DFT results

formula  symmetry  functional  remark  magnetic moment per formula unit [μB]
TiMnRuAl  F-43m, #216  DFT (r2SCAN)  -  0.00
La4MgFe  Immm, #71  DFT (r2SCAN)  -  0.77
InSnSiN3  Cc, #9  r2SCAN+rVV10  -  0.00
BaPdO2  Cmcm, #63  DFT (r2SCAN)  -  0.00
CdVAlO4  Imma, #74  DFT (r2SCAN)  another spin order may be lower  2.00
MgFe2Mo2O8Cl2  C2/m  r2SCAN+U  -  0.00
HfTiN2  P-6m2, #187  DFT-PBE  another spin order may be lower  0.69
RbKSn2  Cc, #9  DFT (r2SCAN)  -  0.00
BaIrPtO6  P312  DFT (r2SCAN)  other calculations of this phase find no net moment  2.99
Ni2Ga2O5  P2, #3  r2SCAN+U  the magnetic order is undecided  0.50
Tb2Ni2Al  Immm, #71  DFT (r2SCAN)  4f moments left out  0.00
YCuIn  P-62m, #189  DFT (r2SCAN)  -  0.00
LiCaP  P63/mmc, #194  r2SCANh  -  0.00
monoclinic hafnia  -  DFT-PBE  -  0.00
BeB2C2  Pbcm, #57  DFT (r2SCAN)  -  0.00
V11Rh5  P-4m2, #115  DFT (r2SCAN)  -  0.00
UReC2  Pnma  DFT (r2SCAN)  -  1.13
FeNbAs2Cl2  P-6m2, #187  PBE+D3(BJ)  -  0.24
BeAlAsTe  R3m  DFT (r2SCAN)  -  0.00
Sc5Co2Al4  Pbam  DFT (r2SCAN)  -  0.00
Sr8Au3Si12  Cmm2, #35  DFT (r2SCAN)  -  0.00
cesium silver antimony bromide double perovskite  -  HSEsol  -  0.00
Na2Ti6O13  C2/m  hybrid DFT (HSE06)  -  0.00
Zr2Mn2FeSi  Cmcm, #63  DFT (r2SCAN)  -  0.00